With optB88-vdW, we obtain for SnHg4S3Te2 (No. 160) a calculated band gap of 0.0 eV. With hybrid DFT (HSE06), we obtain for LiLa2AuO2Te2 (P-4m2) a calculated band gap of 2.0 eV. Calculations on Ba3Cr2O8 (Cc) with hybrid DFT (HSE06) yield a calculated band gap of 2.3 eV. Calculations on PdTl2I2Br2 (No. 25) with hybrid DFT (HSE06) yield a calculated band gap of 1.3 eV. With DFT (LDA), we obtain for epsilon-Bi2O3 (Pccn) (-1.2% biaxial strain in the (001) plane) a calculated band gap of 2.2 eV. As measured, Bi2O3 (phase not stated) has a band gap of 2.8 eV (n-type electrode). With r²SCAN+U, we obtain for RuPu3Cs2O12 (No. 2) a calculated band gap of 0.6 eV. With hybrid DFT (HSE06), we obtain for Mo2BaNa2O8 (No. 15) a calculated band gap of 6.1 eV. Calculations on AlAg2Y2 (No. 71) with DFT (r2SCAN) yield a calculated band gap of 0.0 eV.